{"formula": "amorphous Hf60Al20Zr14Si6 oxide", "xc": "r²SCAN+rVV10", "remark": "a learned potential made the glass", "density [g/cc]": 7.49}
{"formula": "monoclinic ClI", "sg": "P2_1/c", "xc": "r²SCAN+D3(BJ)", "density [g/cc]": 3.902, "mean nearest-neighbour (NN) spacing [Å]": 2.594, "unit cell dimension a [Å]": 7.219, "b lattice parameter [Å]": 5.092, "unit cell dimension c [Å]": 7.518, "conventional unit-cell parameter β [deg]": 90.01, "experimental value": "ClI (α, P21/c): density 3.85 g/cm³ (273 K)"}
{"formula": "a-Si-Mg-Ti-O-N (cation ratio Si:Mg:Ti = 50:40:10, N/(N+O) = 0.22)", "xc": "a learned potential", "density [g/cc]": 2.808, "number density [atoms/nm³]": 80.984, "coordination number averaged over all cations": 4.429}
{"formula": "hexagonal AsTe3Zr3", "sg": "P6_3/m", "xc": "r²SCAN+rVV10", "density [g/cc]": 6.04, "ΔE vs. competing phases [meV atom⁻¹]": 20, "cohesive energy [eV per atom]": 5.22, "DOS(E_F) [per eV per atom]": 0.52}
{"formula": "rhombohedral As13Rh3", "sg": "R-3", "case": "NSP calculation", "xc": "r²SCAN+rVV10", "density [g/cc]": 6.67, "cohesive energy [eV per atom]": 3.85}
{"formula": "SiCP2", "sg": "P1", "xc": "DFT (r2SCAN)", "density [g/cc]": 2.647, "mean nearest-neighbour (NN) spacing [Å]": 1.903, "unit cell dimension a [Å]": 5.538, "b lattice parameter [Å]": 6.502, "unit cell dimension c [Å]": 7.827}
{"formula": "amorphous hafnium titanium silicon oxide (Ti/(Hf+Ti+Si) = 0.27, Si/(Hf+Ti+Si) = 0.22)", "xc": "r²SCAN+rVV10", "remark": "a learned potential made the glass", "density [g/cc]": 6.43}
{"formula": "a-Al-Zr-O-N (cation ratio Al:Zr = 94:6, N/(N+O) = 0.12)", "xc": "r²SCAN+rVV10", "remark": "a learned potential made the glass", "density [g/cc]": 3.33}
{"formula": "Ga2TiS4", "sg": "P-3m1", "xc": "r²SCAN+rVV10", "density [g/cc]": 3.69, "ΔE vs. competing phases [meV atom⁻¹]": 75, "cohesive energy [eV per atom]": 4.36, "DOS(E_F) [per eV per atom]": 0.16}
{"formula": "triclinic Ag4P3", "sg": "P-1", "xc": "r²SCAN+rVV10", "density [g/cc]": 6.80, "ΔE vs. competing phases [meV atom⁻¹]": 45, "cohesive energy [eV per atom]": 3.31, "DOS(E_F) [per eV per atom]": 0.13}
{"formula": "rhombohedral AuCa2P", "sg": "R3m", "xc": "DFT (r2SCAN)", "density [g/cc]": 4.724, "mean nearest-neighbour (NN) spacing [Å]": 2.917, "unit cell dimension a [Å]": 4.217, "unit cell dimension c [Å]": 21.10, "average nearest-neighbor distance at the 6-coordinate Ca site [Å]": 3.014}
{"formula": "rhombohedral ordered Ga0.625Al0.375N", "sg": "R3m", "xc": "DFT (r2SCAN)", "density [g/cc]": 5.086, "mean nearest-neighbour (NN) spacing [Å]": 1.918, "unit cell dimension a [Å]": 3.149, "unit cell dimension c [Å]": 61.76, "average nearest-neighbor distance at the 4-coordinate N site [Å]": 1.929}
{"formula": "monoclinic CNb3", "sg": "C2/m", "xc": "DFT (r2SCAN)", "density [g/cc]": 7.96, "ΔE vs. competing phases [meV atom⁻¹]": 59, "cohesive energy [eV per atom]": 7.11, "DOS(E_F) [per eV per atom]": 0.62}
{"formula": "tetragonal ordered In0.5Ga0.5O", "sg": "I-4m2", "xc": "DFT (r2SCAN)", "density [g/cc]": 5.84, "ΔE vs. competing phases [meV atom⁻¹]": 217, "cohesive energy [eV per atom]": 4.20, "DOS(E_F) [per eV per atom]": 0.15}
{"formula": "Fe–Co–Nb amorphous alloy (53 at.% Fe, 36 at.% Co and 11 at.% Nb)", "xc": "DFT (r2SCAN)", "remark": "a learned potential made the glass", "density [g/cc]": 8.234, "average CN": 12.73, "mean bond length ⟨d⟩ [Å]": 2.607, "formation energy [eV per atom]": 0.080}
{"formula": "MnGaAl2Sb3Se", "sg": "R3m", "xc": "hybrid DFT (HSE06)", "density [g/cc]": 4.53, "ΔE vs. competing phases [meV atom⁻¹]": 26}
{"formula": "trigonal Bi2C2GaInO2", "sg": "P3m1", "xc": "DFT (PBEsol)", "density [g/cc]": 8.680, "mean nearest-neighbour (NN) spacing [Å]": 2.159, "unit cell dimension a [Å]": 3.562, "unit cell dimension c [Å]": 11.47, "average nearest-neighbor distance at the 6-coordinate Bi site [Å]": 2.530}
{"formula": "trigonal GaGeO3", "sg": "P-31m", "xc": "DFT (r2SCAN)", "density [g/cc]": 5.08, "ΔE vs. competing phases [meV atom⁻¹]": 44, "cohesive energy [eV per atom]": 4.87}
{"formula": "a-Si-Mg-O-N (cation ratio Si:Mg = 85:15, N/(N+O) = 0.33)", "xc": "a learned potential", "density [g/cc]": 2.637, "number density [atoms/nm³]": 79.226, "coordination number averaged over all cations": 4.097}
{"formula": "cubic ordered MgTe0.25Se0.75", "sg": "P-43m", "xc": "r²SCAN+rVV10", "density [g/cc]": 3.45, "ΔE vs. competing phases [meV atom⁻¹]": 35, "cohesive energy [eV per atom]": 3.56}
{"formula": "MnFeV2O8", "sg": "P1", "xc": "r²SCAN+U", "density [g/cc]": 4.71}
{"formula": "tetragonal BaCo2NdO5", "sg": "P4/mmm", "xc": "r²SCAN+U", "density [g/cc]": 6.74}
{"formula": "tetragonal GeIr8La4Si7", "sg": "I-42m", "xc": "DFT (r2SCAN)", "density [g/cc]": 11.05, "mean nearest-neighbour (NN) spacing [Å]": 2.595, "unit cell dimension a [Å]": 5.959, "unit cell dimension c [Å]": 20.00, "average bond length from Ge to its 4 closest atoms [Å]": 2.501, "average bond length from Si to its 4 closest atoms [Å]": 2.455}
{"formula": "hexagonal CaGeRh6Sb3", "sg": "P-6m2", "xc": "DFT (r2SCAN)", "density [g/cc]": 9.53, "ΔE vs. competing phases [meV atom⁻¹]": -2, "cohesive energy [eV per atom]": 4.84, "DOS(E_F) [per eV per atom]": 0.45}